| Formula | Symmetry | Theory | Remark | Result |
|---|---|---|---|---|
| orthorhombic Ca3Ti3Cu4 | Cmmm, no. 65 | r2SCAN | - | unit cell volume 841.2 Å³; number of formula units Z 4 |
| rhombohedral Zr2IrCo3 | R-3m, no. 166 | r²SCAN+rVV10 | - | unit cell volume (hexagonal axes) 254.0 Å³; number of formula units Z 3 |
| monoclinic calcium diazenide | C2/c, no. 15 | r²SCAN+rVV10 | - | unit cell volume 151.8 Å³; number of formula units Z 4 |
| tetragonal Hf2Ni | I4/mcm, no. 140 | r2SCAN | doubtful | unit cell volume 211.5 Å³; number of formula units Z 4; volume per atom 17.63 Å³ |
| tetragonal Ti2CO | P4/mmm, no. 123 | MACE-MPA-0 (machine-learned potential) | - | unit cell volume 39.72 Å³; number of formula units Z 1 |
| Ga3Al3N5P | P3m1 | PBE | - | unit cell volume (Z = 1) 149.6 Å³ |
| tetragonal Os2TlP2 | I4/mmm, no. 139 | r²SCAN+rVV10 | - | unit cell volume 203.0 Å³; number of formula units Z 2 |
| monoclinic K2CaWO2(PO4)2 | C2, no. 5 | r2SCAN | - | unit cell volume 1985 Å³; number of formula units Z 8; volume per atom 15.51 Å³ |
| Pt3Cd | Pm-3m | PBEsol | - | unit cell volume 63.10 Å³; number of formula units Z 1 |
| Sc2InO | R-3m | r2SCAN | - | unit cell volume (hexagonal axes) 202.2 Å³; number of formula units Z 3 |
| Au5Al | P4/mmm | HSE06 | doubtful: it relaxed to a cell whose proportions differ from the given one's by over 8% | unit cell volume (6 atoms) 102.4 Å³ |
| cubic BaWO3 | Pm-3m, no. 221 | r²SCAN-L | - | unit cell volume 66.84 Å³; number of atoms in the cell 5; volume per atom 13.37 Å³ |
| Cs3F2Cl | P-3m1 | PBEsol | - | unit cell volume 183.0 Å³; number of atoms in the cell 6 |
| tetragonal La2ScO2 | I4/mmm, no. 139 | PBEsol | - | unit cell volume (Z = 2) 259.7 Å³ |
| tetragonal YAu5 | P4/mmm, no. 123 | PBEsol | - | unit cell volume 112.6 Å³; number of atoms in the cell 6; volume per atom 18.76 Å³ |
| Fe2Co2Al | R-3m | PET-OMat-S (machine-learned potential) | - | unit cell volume (hexagonal axes, 15 atoms) 174.6 Å³ |